The (11-20) surface of Ti4GaC2Se (P-6m2) (7.8 Å film) was studied in r2SCAN+D3(BJ)-ATM, where its workfunction equals 3.46 eV.
Cu₃AsSe₃S(1 1 0) (Cm) (half a layer of Cu termination above Se and Cu) was studied in DFT (r2SCAN), where its workfunction equals 4.83 eV.
Within DFT (r2SCAN), the (10-1) surface of Ta2VC3 (C2/m) is found to have a workfunction of 3.76 eV.
WFeB(1 0 0) (Pnma) (B termination above Fe) was studied in DFT (r2SCAN), where its workfunction equals 5.03 eV.
Within hybrid DFT (HSE06), the (10-10) surface of La3FeAl3Si2 (P-62m) (6.1 Å film) is found to have a workfunction of 2.75 eV.
BaCu₂P₄(0 0 1) (Fddd) (Ba termination above 2 P) was studied in DFT (r2SCAN), where its workfunction equals 2.10 eV.
Within DFT (PBEsol), a (100) film of FeCo4Ge (about 15 Å thick (on the ordered crystal's own axes), with Pt for the outermost Co) is found to have a workfunction of 5.19 eV.
Within DFT (r2SCAN), Ni₂AlO₄(1 1 1) (Fd3̄m) (Ni termination above Al) is found to have a workfunction of 3.37 eV.
The (10-11) surface of Mo3N2 (R-3m) was studied in r2SCAN+rVV10, where its workfunction equals 4.61 eV.
The (010) surface of TaCo6Al5 (Cmmm) (18.3 Å film) was studied in DFT (PBEsol), where its workfunction equals 4.98 eV.
BaAl₂Si₂(1 0 1) (Pnma) (Al termination above Si, Si, Al and Si) was studied in DFT (r2SCAN), where its workfunction equals 4.26 eV.
Y₂ReC₂(0 1 1) (Pnma) was studied in DFT (r2SCAN), where its workfunction equals 2.29 eV.
Within rev-vdW-DF2, La₂PtSn₂(0 1 0) (C2/m) (thickness t = 7.0 Å) is found to have a workfunction of 3.62 eV.
Within DFT (PBEsol), V₃Cr₄(112̄0) (R3m) (thickness t = 10.1 Å) is found to have a workfunction of 4.83 eV.
The (11-20) surface of AlTiSiN (P63mc) (7.1 Å film) was studied in hybrid DFT (HSE06) (remark: doubtful: a label or description may not fit the structure that was computed), where its workfunction equals 3.46 eV.
FeB₂(1 0 0) (Pnma) (2 B termination above Fe) was studied in DFT (r2SCAN), where its workfunction equals 5.24 eV.
MgNi₂In(101̄0) (P6₃/mmc) (thickness t = 11.1 Å) was studied in optB86b-vdW, where its workfunction equals 4.62 eV.
The (10-10) surface of CuSb (P63/mmc) was studied in DFT (r2SCAN), where its workfunction equals 4.47 eV.
Within DFT (r2SCAN), the (10-12) surface of YHg2 (P6/mmm) is found to have a workfunction of 3.33 eV.
YSc₂P₂S(0 0 1) (Immm) was studied in DFT (PBEsol), where its workfunction equals 3.38 eV.
ZrNb₁₃N(1 1 0) (P4/mmm) was studied in DFT (r2SCAN), where its workfunction equals 4.42 eV.
Within hybrid DFT (HSE06), Mg₂HfZn₃(1 0 1) (P4/mmm) (thickness t = 12.0 Å) is found to have a workfunction of 3.97 eV.
MnAl₆Si₂(101̄0) (P6̄2m) (thickness t = 11.8 Å) was studied in hybrid DFT (HSE06), where its workfunction equals 3.58 eV.
Nb₂CuSi₂(1 1 2) (Immm) was studied in r2SCAN+rVV10, where its workfunction equals 4.60 eV.